First-principles data

| crystal | space group | method | adsorption energy of H by RPBE [eV] |
|---|---|---|---|
| ordered Ta0.6Nb0.4C | I4/mmm | RPBE | 0.15 |
| (01-11)-oriented 1T-rhodium ditelluride surface | - | RPBE | 0.31 |